r²SCAN gives AlBLi2O4 (No. 14) a nearest neighbours (B–O) of 1.34 Å, a nearest neighbours (Al–O) of 1.73 Å and a nearest neighbours (Li–O) of 1.91 Å. HSE06 predicts that BrErMoO4 (No. 2) (remark: 4f levels left out) has a calculated least direct gap of 3.27 eV. r²SCAN gives Mg3Pd2PtZn3 intermetallic (No. 189) an interband ε2 (3 eV) of 10 and an interband ε2 (5 eV) of 5.2. r²SCAN gives Fe3Zn intermetallic (No. 65) a density of 7.93 g/cm³, an energy above competing phases of 10 meV/atom, a cohesive energy of 3.87 eV/atom and a states at Fermi level of 0.36 per eV per atom. r²SCAN gives Ta2VMn (P4/mmm) a field gradient Vzz (Ta) of 2.75 ×10²¹ V/m², a field gradient's asymmetry (Ta) of 0.00, a quadrupole coupling size (Ta) of 211 MHz, a highest NQR line (Ta) of 45.2 MHz, a field gradient Vzz (V) of 1.45 ×10²¹ V/m² and a field gradient's asymmetry (V) of 0.00. HSE06 gives CaMn2O14P4 (No. 1) a sizes of the largest moments within atomic spheres (Mn) of 3.28 μB. r²SCAN gives diiron silicide (No. 164) a field gradient Vzz (Si) of 0.79 ×10²¹ V/m² and a field gradient's asymmetry (Si) of 0.00. r2SCAN+rVV10 with HSE06 band edges predicts that Hf(0001) on YVO4(110) (zircon structure) (remark: the interface didn't stay intact) has an electron barrier of 0.28 eV. r²SCAN gives β-Ga2O3 (100) contacted by PtBi an interface energy of 1.06 J/m². r²SCAN predicts that strontium rhodium zinc arsenide (Sr2Rh4ZnAs3) (No. 115) has a resistivity rise at 300 K of 0.35 % per K, a resistivity at 77 K of 10 μΩ cm, a resistivity of 8nm wire along best of three axes at 300 K of 74 μΩ cm, a current weighted mean free path at 300 K of 3.9 nm, a Drude lifetime at 300 K of 7.1 fs and an electronic thermal conductivity by Wiedemann Franz at 300 K of 14 W/(m K). r²SCAN gives CaCuSn4 (Cmcm) a plasma frequency of 5.78 eV, a rms Fermi velocity of 9.02 ×10⁵ m/s, a resistivity times mean free path of 14.1 ×10⁻¹⁶ Ω m², a lowest plasma frequency of 3.14 eV, a highest plasma frequency of 7.50 eV and a resistivity times mean free path along best axis of 8.88 ×10⁻¹⁶ Ω m². r2SCAN+rVV10 gives Ba3P2O8 (0001) covered by In (101) (remark: this method failed a lab check: work of separation) a work of separation of 0.326 J/m².